crystal  space group  case  method  result
Cu2MgP2O8(100) surface  P1, no. 1  outermost layer a half layer of Cu, subsurface O, O and Mg and, on the other side, outermost layer a half layer of Cu, subsurface O, O and Cu  DFT (r2SCAN)  mean surface energy 0.72 J/m²; empty surface states below conduction bottom 0.67 eV; mean tensile surface stress averaged over directions -0.3 N/m
Pd3RhY4(011) surface  Pmm2, no. 25  outermost layer Y, subsurface Pd and Rh and, on the other side, outermost layer Y, subsurface Pd, Pd, Y and Y  DFT (r2SCAN)  mean surface energy 1.43 J/m²; mean tensile surface stress averaged over directions 0.3 N/m
orthorhombic RuSrO3(010) surface  -  outermost layer SrO, subsurface O and, on the other side, outermost layer O, subsurface Ru  DFT (r2SCAN)  mean surface energy 1.34 J/m²; mean tensile surface stress averaged over directions 2.3 N/m
Ir4TbB4(110) surface  P42/n, no. 86  outermost layer IrB, subsurface IrB and, on the other side, outermost layer Ir, subsurface B  DFT (r2SCAN)  mean surface energy 2.22 J/m²; mean tensile surface stress averaged over directions 0.9 N/m
Al3AuFe2(001) surface  P4/mmm, no. 123  outermost layer Al, subsurface Fe and, on the other side, outermost layer Au, subsurface Al  DFT (r2SCAN)  mean surface energy 1.17 J/m²; mean tensile surface stress averaged over directions 2.4 N/m
Ag5Ba(10-10) surface  P6/mmm, no. 191  outermost layer Ag, subsurface 2 Ag and, on the other side, outermost layer BaAg, subsurface Ag  DFT (r2SCAN)  mean surface energy 0.69 J/m²; mean tensile surface stress averaged over directions 0.9 N/m
Heusler InCu2Y(100) surface  Fm-3m, no. 225  outermost layer 2 Cu, subsurface YIn and, on the other side, outermost layer YIn, subsurface 2 Cu  DFT (r2SCAN)  mean surface energy 1.33 J/m²; mean tensile surface stress averaged over directions 1.8 N/m
Mn7YO12(110) surface  Im-3, no. 204  outermost layer 2 O, subsurface O  DFT (r2SCAN)  mean surface energy 1.12 J/m²; mean tensile surface stress averaged over directions 3.6 N/m
AgCu4Ho(110) surface  F-43m, no. 216  outermost layer 2 Cu, subsurface HoCu2Ag and, on the other side, outermost layer HoCu2Ag, subsurface 2 Cu  DFT (r2SCAN)  mean surface energy 1.66 J/m²; mean tensile surface stress averaged over directions 0.9 N/m
ZnFeSc2C(001) surface  P4/mmm, no. 123  outermost layer Sc2C, subsurface FeZn and, on the other side, outermost layer FeZn, subsurface Sc2C  DFT (r2SCAN)  mean surface energy 1.94 J/m²; mean tensile surface stress averaged over directions 1.5 N/m
Ag2Y(101) surface  I4/mmm, no. 139  outermost layer Y, subsurface Ag and, on the other side, outermost layer Ag, subsurface Ag  DFT (r2SCAN)  mean surface energy 1.39 J/m²; mean tensile surface stress averaged over directions 1.3 N/m
Ta2As(110) surface  Pnnm, no. 58  outermost layer Ta2As, subsurface Ta and, on the other side, outermost layer As, subsurface Ta  DFT (r2SCAN)  mean surface energy 1.92 J/m²; mean tensile surface stress averaged over directions 3.0 N/m
Gd5Fe2B6  R-3m  (10-11) surface, ending in Gd over 2 B and Gd and, on the other side, ending in Gd over 2 B and Fe  DFT (r2SCAN)  mean surface energy 1.62 J/m²; mean tensile surface stress averaged over directions 1.5 N/m
Al3Sc(10-11) surface  P63/mmc, no. 194  outermost layer a half layer of Al, subsurface a half layer of Sc and Al3Sc and, on the other side, outermost layer a half layer of Sc, subsurface a half layer of Al and 2 Al  DFT (r2SCAN)  mean surface energy 1.46 J/m²; mean tensile surface stress averaged over directions 1.6 N/m
Cu4CaSr3O8(001) surface  Pmmm, no. 47  outermost layer SrO, subsurface CuO, SrO, CuO and CaO and, on the other side, outermost layer CuO, subsurface SrO, CuO and CaO  DFT (r2SCAN)  mean surface energy 1.19 J/m²; mean tensile surface stress averaged over directions 2.4 N/m
Al6Fe5Mn(001) surface  Cmmm, no. 65  outermost layer MnFe2, subsurface 3 Al and, on the other side, outermost layer 3 Al, subsurface 3 Fe  DFT (r2SCAN)  mean surface energy 2.40 J/m²; mean tensile surface stress averaged over directions 0.4 N/m
Y4In2O  I4/mmm  (103) surface, ending in YO over In and, on the other side, ending in In over 3 Y  DFT (r2SCAN)  mean surface energy 1.21 J/m²; mean tensile surface stress averaged over directions 0.7 N/m
Co2Ir  Cm  (20-1) surface, ending in CoIr2 over 3 Co and, on the other side, ending in 3 Co over CoIr2  DFT (r2SCAN)  mean surface energy 2.22 J/m²; mean tensile surface stress averaged over directions 2.3 N/m
Mg4SrGe2(110) surface  P42/mnm, no. 136  outermost layer 2 Mg, subsurface Mg2Ge and, on the other side, outermost layer Sr2Ge2, subsurface 2 Mg  DFT (r2SCAN)  mean surface energy 0.84 J/m²; mean tensile surface stress averaged over directions 0.3 N/m
PtPdLa2(100) surface  Amm2, no. 38  outermost layer LaPt, subsurface LaPd and, on the other side, outermost layer LaPd, subsurface LaPt  DFT (r2SCAN)  mean surface energy 1.06 J/m²; mean tensile surface stress averaged over directions 1.1 N/m
Ga12PdY4(110) surface  Im-3m, no. 229  outermost layer 2 Ga, subsurface Y2Ga2 and, on the other side, outermost layer 2 Ga, subsurface Y2PdGa2  DFT (r2SCAN)  mean surface energy 1.11 J/m²; mean tensile surface stress averaged over directions 0.6 N/m
TiZrPb2O6(010) surface  Cm, no. 8  outermost layer a half layer of O, subsurface Pb2ZrTiO2  DFT (r2SCAN)  mean surface energy 1.11 J/m²; filled surface states above valence top 0.41 eV; mean tensile surface stress averaged over directions 2.1 N/m
RhAuIn4  P4/mmm  (001) surface, ending in 2 In over Rh and, on the other side, ending in Au over 2 In  DFT (r2SCAN)  mean surface energy 0.90 J/m²; mean tensile surface stress averaged over directions 0.2 N/m
Hg3BeS4  I-42m  (110) surface, ending in HgBeS2 over S and, on the other side, ending in S over 2 Hg  DFT (r2SCAN)  mean surface energy 0.32 J/m²; filled surface states above valence top 0.14 eV; mean tensile surface stress averaged over directions 0.3 N/m